Simulation summary

Q: What does r²SCAN+U give for monoclinic ZnMnP2O7 (space group P2_1/c, No. 14)?
A: The vib. entropy (50 K) is 11 J/(mol K), the vib. entropy (100 K) is 46 J/(mol K), the vib. entropy (200 K) is 122 J/(mol K), the vib. entropy (298 K) is 187 J/(mol K), the vib. entropy (600 K) is 336 J/(mol K) and the vib. entropy (1000 K) is 463 J/(mol K).

Task: estimate the r²SCAN+U result for barbosalite (Fe3(PO4)2(OH)2).
Answer: vib. entropy (50 K) 14 J/(mol K), vib. entropy (100 K) 58 J/(mol K), vib. entropy (200 K) 163 J/(mol K), vib. entropy (298 K) 258 J/(mol K), vib. entropy (600 K) 476 J/(mol K) and vib. entropy (1000 K) 666 J/(mol K)

Task: estimate the r²SCAN+U result for Cs2MnP2O7 (space group Pnma).
Answer: vib. entropy (50 K) 50 J/(mol K), vib. entropy (100 K) 116 J/(mol K), vib. entropy (200 K) 218 J/(mol K), vib. entropy (298 K) 296 J/(mol K), vib. entropy (600 K) 464 J/(mol K) and vib. entropy (1000 K) 606 J/(mol K)

Task: estimate the r²SCAN result for Mg9In2Sn (space group P4/mmm).
Answer: ΔE_hull 22 meV atom⁻¹, crystal binding energy relative to isolated atoms 2.07 eV atom⁻¹, density of states at the Fermi level 0.39 per eV per atom, bare Sommerfeld coefficient 11.0 mJ/(mol K²), calculated density 3.53 g/cm^3 and formation energy per atom including spin-orbit coupling -0.119 eV atom⁻¹

Q: What does r²SCAN+rVV10 give for Ba2Pd4BiSb3 (space group P-4m2)?
A: The ΔE_hull is 2 meV atom⁻¹, the crystal binding energy relative to isolated atoms is 4.15 eV atom⁻¹, the density of states at the Fermi level is 0.46 per eV per atom, the bare Sommerfeld coefficient is 10.9 mJ/(mol K²), the calculated density is 8.60 g/cm^3 and the formation energy per atom including spin-orbit coupling is -0.826 eV atom⁻¹.

Task: estimate the r²SCAN result for ZrNi4Ir (space group F-43m).
Answer: ΔE_hull 0.0 meV atom⁻¹, crystal binding energy relative to isolated atoms 5.63 eV atom⁻¹, density of states at the Fermi level 0.69 per eV per atom, bare Sommerfeld coefficient 9.72 mJ/(mol K²), calculated density 11.41 g/cm^3 and formation energy per atom including spin-orbit coupling -0.393 eV atom⁻¹

Task: estimate the r²SCAN result for olivine-type Mg2SiS4 (space group Pnma).
Answer: CV at 50 K 23.8 J/(mol K), CV at 100 K 72.8 J/(mol K), CV at 200 K 128.1 J/(mol K), CV at 298 K 149.8 J/(mol K), CV at 600 K 167.3 J/(mol K) and CV at 1000 K 172.2 J/(mol K)

Task: estimate the GGA-PBEsol result for cubic TiPtSi (space group F-43m, No. 216).
Answer: directionally averaged linear coefficient of thermal expansion (CTE) at 300 K 6.323 ppm/K, heat-capacity-weighted average of the mode Grüneisen parameters at 300 K 1.543, Cp(300 K) 67.14 J/(mol K) and entropy at 298.15 K 78.21 J/(mol K)

Task: estimate the r²SCAN result for Sr3Ag4Sn4 (space group Immm).
Answer: ΔE_hull 30 meV atom⁻¹, crystal binding energy relative to isolated atoms 3.18 eV atom⁻¹, density of states at the Fermi level 0.40 per eV per atom, bare Sommerfeld coefficient 10.4 mJ/(mol K²), calculated density 6.36 g/cm^3 and formation energy per atom including spin-orbit coupling -0.460 eV atom⁻¹

Task: estimate the PBEsol+DMFT result for hexagonal Zr3Ru2NiGa3 (space group P-62m, No. 189).
Answer: Sommerfeld coefficient 16.272 mJ/(mol K²)

Task: estimate the r²SCAN result for orthorhombic ZrTi2N4 (space group Cmcm, No. 63).
Answer: ΔE_hull 12 meV atom⁻¹, crystal binding energy relative to isolated atoms 6.62 eV atom⁻¹, density of states at the Fermi level 0.06 per eV per atom, bare Sommerfeld coefficient 0.98 mJ/(mol K²) and calculated density 5.56 g/cm^3

Q: What does PBEsol+DMFT give for monoclinic CrMoB3 (space group C2/m, No. 12) (m/n superlattice, m = 2, n = 2)?
A: The Sommerfeld coefficient is 11.965 mJ/(mol K²).